diffusion Monte Carlo on cohesion (with LDA's fixed nodes, against r2SCAN) predicts that rock-salt LiBr (Fm-3m) has a ΔE_coh (DMC − DFT) of 0.14 eV per atom.
r2SCAN predicts that SrLaRu2O6 (Pmn21) has a ρλ along the worst axis of 59.7 ×10⁻¹⁶ Ω m² and a transport spin polarization of -100 %.